HfO2 (Pca21), vacancy of O next to interstitial H by HSE06 hybrid DFT -> binding energy for Fermi level at the host's own trapped hole's level (energy cost of separating the pair) -0.13 eV